D022 VAl3 / PBEsol+DMFT / electronic specific-heat coefficient γ 3.192 mJ/(mol K²)
α-PbO2 (space group Pbcn) / r2SCAN meta-GGA / S_vib(50 K) 7.5 J/(mol K) / S_vib(100 K) 22.2 J/(mol K) / S_vib(200 K) 50.1 J/(mol K) / S_vib(298 K) 72.3 J/(mol K) / S_vib(600 K) 119.1 J/(mol K) / S_vib(1000 K) 155.7 J/(mol K) [expt.: PbO2 (P42/mnm): standard entropy 68.6 J/(mol K) (298 K)]